Computed values

1. CsGaTe2 in C2/c, gap: HSE06, wavelength: 248, period: 100, width: 30, height: 150: r2SCAN with the gap of HSE06, with independent particles n (film, λ = 248 nm) 2.84, film extinction coefficient at 248 nm 1.43